DFT results

1. intermetallic Co3Sn2 in R-3m: GGA-PBEsol net moment per formula unit 1.27 μB